First-principles data

Formula & Space group & Functional & Remark & Result \\
\hline
Au1 Ca1 Sb1 & F$\bar{4}$3m, cubic & DFT-r2SCAN & - & E$_{form}$ -0.9 eV/atom \\
Zr3GeO8 & I-42m & DFT-r2SCAN & signs depend on the cell's orientation & e14 coefficient 2.24 C/m2; e36 coefficient 0.62 C/m2 \\